DFT results

- SrMg₂AuAg (Fmm2): DFT (PBEsol) volume of the unit cell (Z = 4) 473.9 Å³
- K₂SCl₄Br₂ (I4/m): DFT (PBEsol) volume of the unit cell (18 atoms) 479.6 Å³
- Pt₅PdCo₅Ni (Cm): EAM (force field) volume of the unit cell 308.7 Å³, number of formula units Z 2, volume per atom 12.86 Å³
- Ti6WCo5 (Immm): r2SCAN meta-GGA volume of the unit cell 330.2 Å³, number of formula units Z 2
- Pd3IrGe4 (C2/m): MACE-MPA-0 (machine-learned potential) volume of the unit cell (Z = 2) 264.9 Å³, volume per atom 16.56 Å³
- TiW (Cmme): EAM (force field) volume of the unit cell 133.7 Å³, number of atoms in the cell 8
- AgAl₃ (P-6m2): r2SCAN meta-GGA volume of the unit cell 65.18 Å³, number of atoms in the cell 4
- Cd2YPO6 (R-3): DFT-LDA volume of the unit cell (hexagonal axes) 326.4 Å³, number of formula units Z 3
- α-PbF2 (Pnma): r2SCAN meta-GGA volume of the unit cell 191.5 Å³, number of formula units Z 4, volume per atom 15.96 Å³
- TaRu (P4/mmm): DFT-LDA volume of the unit cell 30.35 Å³, number of formula units Z 1
- Cd₃HgS₃Te (R3m): r2SCAN meta-GGA volume of the unit cell (hexagonal axes) 667.0 Å³, number of atoms in the cell 24
- K₂SrZn₂Se₃S (P1): HSE06 hybrid DFT volume of the unit cell (9 atoms) 257.8 Å³
- TaNbAs₂O₁₀ (Amm2): WC volume of the unit cell 415.9 Å³, number of atoms in the cell 28
- In2Ge2Te7 (Fd-3m): PET-MAD-S 1.6 (machine-learned potential) volume of the unit cell (88 atoms) 2799 Å³
- Ti₂Ru₃RhAl₂ (P4/mmm): r²SCAN+SOC volume of the unit cell (8 atoms) 110.8 Å³
- Li₂PtF₆ (lithium hexafluoroplatinate(IV)) (Fm-3m): SevenNet-0+D3(BJ) (machine-learned potential) volume of the unit cell 473.9 Å³, number of atoms in the cell 36, volume per atom 13.16 Å³
- YCo2Ge2 (I4/mmm): DFT (PBEsol) volume of the unit cell 152.3 Å³, number of atoms in the cell 10, volume per atom 15.23 Å³
- La₃SbN₂ (Pmmn): r2SCAN meta-GGA volume of the unit cell (Z = 2) 295.3 Å³
- SnMoO4F2 (P-1): r²SCAN+rVV10 volume of the unit cell (32 atoms) 418.6 Å³
- AlGa₂N₃ (P3m1): r2SCAN meta-GGA volume of the unit cell 66.58 Å³, number of atoms in the cell 6
- Be4SiAs (Cmmm): r2SCAN meta-GGA volume of the unit cell 177.6 Å³, number of formula units Z 2, volume per atom 14.80 Å³
- Fe5Co2 (C2/m): r2SCAN meta-GGA volume of the unit cell (Z = 2) 160.7 Å³
- Y₂In₂S (R-3m): r2SCAN meta-GGA volume of the unit cell (hexagonal axes, Z = 3) 398.3 Å³
- GaAlSb₂ (P3m1): DFT-LDA volume of the unit cell 224.6 Å³, number of formula units Z 2, volume per atom 28.07 Å³